Simulation summary

compound, space group, case, theory, remark, result
Sr3Ca3As4P2, P-62m, holes, r2SCAN + SOC, "The undoped crystal's own electrons and holes change the coefficient by 10 μV/K or more up to 10¹⁹ per cm³ at 600 K and up to 10²⁰ at 900 K, and the second set's often at heavier doping and lower temperature too. Those values, of which some even have their sign reversed, hang on the gap, and on giving electrons and holes the same relaxation time. r2SCAN usually makes a gap too narrow. HSE06 gives these bands a gap of 0.65 eV", "highest power factor over relaxation time (with a coefficient of at least 100 microvolt per K, 300 K) 3.6 ×10¹⁰ W/(m K² s)"
CsTbS2, R-3m, hole carriers, r2SCAN + SOC, -, highest power factor over relaxation time (300 K) 7.9 ×10¹⁰ W/(m K² s); highest power factor over relaxation time (600 K) 30 ×10¹⁰ W/(m K² s); highest power factor over relaxation time (900 K) 51 ×10¹⁰ W/(m K² s)
ZnInPS, R3m, hole carriers, HSE06 + SOC, -, highest power factor over relaxation time (300 K) 9.1 ×10¹⁰ W/(m K² s); highest power factor over relaxation time (600 K) 26 ×10¹⁰ W/(m K² s); highest power factor over relaxation time (900 K) 43 ×10¹⁰ W/(m K² s)
BaTi6O13, P-1, holes, r2SCAN + SOC, -, highest power factor over relaxation time (300 K) 5.2 ×10¹⁰ W/(m K² s); highest power factor over relaxation time (600 K) 8.5 ×10¹⁰ W/(m K² s); highest power factor over relaxation time (900 K) 9.4 ×10¹⁰ W/(m K² s)